DFT results

GFN1-xTB (tight binding) gives SiGe (I-4m2, #119) a hole mass (harmonic mean over directions) of 0.175 m_e. PBE+D3(BJ) gives AlB5N6 (P-6m2, #187) a hole mass (harmonic mean over directions) of 1.290 m_e.